SrCd₂P₂ in C2/m by PBEsol+D3 -> unit cell volume 226.0 Å³, number of formula units Z 2, volume per atom 22.60 Å³
KPtTlH6 in F-43m by r²SCAN -> unit cell volume (Z = 4) 550.1 Å³, volume per atom 15.28 Å³
Bi₂Cu(SeO₃)₄ in P2₁/c by r²SCAN -> unit cell volume 590.9 Å³, number of formula units Z 2
MgInMnCl₆ in P312 by MACE-MPA-0 (machine-learned potential) -> unit cell volume (Z = 1) 228.1 Å³, volume per atom 25.34 Å³
cementite (Fe3C) in Pnma by GGA-PBEsol -> unit cell volume (Z = 4) 144.5 Å³
C₁₂H₁₆ClN₃O₂S in P-1 by r²SCAN+rVV10 -> unit cell volume 656.6 Å³, number of formula units Z 2
Zr₃Si₃N₈ in R3 by PET-OMat-S (machine-learned potential) -> unit cell volume (hexagonal axes, Z = 3) 505.9 Å³
Ba₃MoN₄ in Pbca by r²SCAN -> unit cell volume 1377 Å³, number of atoms in the cell 64
Y₂Co₈SiGe in Immm by GGA-PBEsol -> unit cell volume 316.0 Å³, number of formula units Z 2
Mn3Co5 in Im-3m by MEAM (force field) -> unit cell volume 180.5 Å³, number of atoms in the cell 16
BaAg₂MoS₄ in I222 by BEEF-vdW (remark: not the ground state) -> unit cell volume (16 atoms) 407.5 Å³
ScZnAlO₄ in R3m by PET-OMat-S (machine-learned potential) -> unit cell volume (hexagonal axes, Z = 3) 233.9 Å³
SrMgHg₂ in Fm-3m by r²SCAN -> unit cell volume (16 atoms) 415.7 Å³
Ca₂La₂MgTi₃O₁₂ in P1 by HSE06 -> unit cell volume 233.6 Å³, number of atoms in the cell 20
PbMnF6 in R-3m by r²SCAN+rVV10 -> unit cell volume (hexagonal axes) 298.7 Å³, number of formula units Z 3
ordered LaIn₀.₅Ga₅.₅ in Cm by GGA-PBEsol -> unit cell volume (28 atoms) 563.3 Å³
vacancy-ordered double perovskite Cs₂TeBr₆ in Fm-3m by GGA-PBE -> unit cell volume 1456 Å³, number of atoms in the cell 36
W in Im-3m by rSCAN -> unit cell volume (2 atoms) 31.42 Å³, volume per atom 15.71 Å³
HgSiSbAs in I212121 by GGA-PBEsol -> unit cell volume (Z = 4) 429.2 Å³
CaIn in Pm-3m by r²SCAN -> unit cell volume (Z = 1) 56.58 Å³
GaI₃O₉ in P6₃ by SevenNet-l3i5 (machine-learned potential) -> unit cell volume (Z = 2) 401.8 Å³
Ga₄Al₂P₃Sb₃ in Pm by PET-OMat-S (machine-learned potential) -> unit cell volume 303.2 Å³, number of formula units Z 1
HfSiO₄ in I-4m2 by mBEEF -> unit cell volume 133.1 Å³, number of atoms in the cell 12, volume per atom 11.09 Å³
Pd₃Au₃Zn₂ in P-62m by r²SCAN -> unit cell volume (8 atoms) 125.0 Å³
D022 VAl₃ by PET-OMat-S (machine-learned potential) -> unit cell volume 117.7 Å³, number of atoms in the cell 8, volume per atom 14.72 Å³
In₈Sn₃ in C2/m by PET-OMat-S (machine-learned potential) (remark: doubtful: it relaxed to a cell whose proportions differ from the given one's by over 8%) -> unit cell volume 611.7 Å³, number of atoms in the cell 22, volume per atom 27.81 Å³
Ba₆YMn(BO₃)₆ in P-1 by r²SCAN+U -> unit cell volume (Z = 1) 443.8 Å³
gamma-CuI in F-43m by GGA-PBEsol -> unit cell volume 209.9 Å³, number of formula units Z 4
beta-K3AlF6 in I4/m by AM05 -> unit cell volume (Z = 10) 1565 Å³, volume per atom 15.65 Å³
CoRh₂H₈ in P4/mmm by r²SCAN -> unit cell volume (11 atoms) 69.08 Å³, volume per atom 6.280 Å³
BaSrAg in I4mm by GGA-PBEsol -> unit cell volume 227.0 Å³, number of atoms in the cell 6
Bi₃TeSe₃ in P2₁/m by r²SCAN -> unit cell volume 461.6 Å³, number of atoms in the cell 14